Computed values

Within r2SCAN+rVV10 with HSE06 band edges, Ibam SiS2(100) on R-3 ZnSnF6(01-12) is found to have a valence band offset of the film with respect to the substrate of 4.44 eV and a conduction band offset of the film with respect to the substrate of 1.99 eV.
the SrO(100)/TaON(100) interface was studied in r2SCAN+rVV10 with HSE06 band edges, where its valence band offset of the film with respect to the substrate equals 1.42 eV and its conduction band offset of the film with respect to the substrate equals 3.11 eV.
the KAlF4(001)/ZnO(10-10) interface was studied in r2SCAN+rVV10 with HSE06 band edges, where its valence band offset of the film with respect to the substrate equals -2.31 eV and its conduction band offset of the film with respect to the substrate equals 4.87 eV.
Within r2SCAN+rVV10 with HSE06 band edges, the orthorhombic SrZrO3(010)/tetragonal BaTiO3(100) interface is found to have a valence band offset of the film with respect to the substrate of -0.485 eV and a conduction band offset of the film with respect to the substrate of 1.53 eV.